First-principles data

With DFT-HSE06, we obtain for CoP2 [P21/c] a unit cell volume of 151.8 Å³ and a number of atoms in the cell of 12.
With r2SCAN+D4, we obtain for Mg5O2Te3 [I-4m2] a cell volume V of 446.1 Å³ and a number of atoms in the cell of 20.
With DFT-PBEsol, we obtain for LaYAu2Bi4 [P4mm] a unit cell volume of 208.7 Å³ and a number of formula units Z of 1.
Calculations on Zr11Sb18 [I-42d] with DFT-r2SCAN yield a volume of the unit cell (Z = 4) of 2813 Å³ and a volume per atom of 24.25 Å³.
With DFT-PBEsol, we obtain for Ba4Mg2BiAsSb2 [Pm] a unit cell volume (Z = 1) of 354.1 Å³.
Calculations on In5As3Sb2 [R3m] with MACE-MPA-0+D3(BJ) (machine-learned potential) yield a unit cell volume (hexagonal axes) of 933.9 Å³, a number of atoms in the cell of 30 and a volume per atom of 31.13 Å³.
With DFT-PBEsol, we obtain for CdHgZn3Te5 [Cc] a cell volume V of 1206 Å³, a number of formula units Z of 4 and a volume per atom of 30.16 Å³.
With DFT (LDA), we obtain for CoPt2Pd [P4/mmm] a volume of the conventional unit cell (4 atoms) of 54.32 Å³.